First-principles data

Ca2MgSiTe (P4/nmm, no. 129), temperature: 300
functional: Boltzmann equation in r2SCAN
mean lattice thermal conductivity at 300 K by the Boltzmann equation in r2SCAN: 3.60 W/(m K)
lattice thermal conductivity in r2SCAN at 300 K in the worst direction: 1.94 W/(m K)
ratio of the lattice thermal conductivity in r2SCAN at 300 K in the best direction to that in the worst: 2.3
mean width of the phonons, as a share of their frequency, in r2SCAN at 300 K: 1.9 %
share of the lattice thermal conductivity that is tunnelling between modes at 300 K by the Boltzmann equation in r2SCAN: 3.80 %

Ge2SiAs (R-3m), temperature: 300
functional: Boltzmann equation in r2SCAN+D4
mean lattice thermal conductivity at 300 K by the Boltzmann equation in r2SCAN: 34.17 W/(m K)
lattice thermal conductivity in r2SCAN with dispersion forces at 300 K in the worst direction: 4.42 W/(m K)
ratio of the best direction's lattice thermal conductivity to the worst's at 300 K by the Boltzmann equation in r2SCAN: 11.10
mean width of the phonons, as a share of their frequency, in r2SCAN with dispersion forces at 300 K: 0.3 %
share of the lattice thermal conductivity that is tunnelling between modes at 300 K by the Boltzmann equation in r2SCAN: 0.41 %